formula; space group; functional; unit cell volume (Z = 4) [Å³]
Tl2GeCl6; Fm-3m; r²SCAN+rVV10; 904.3